Computed values

Fe-langasite Sr3Fe3Si2NbO14, 120° magnetic order by PBEsol+U -> energy relative to the parallel start -37.57 meV per Fe atom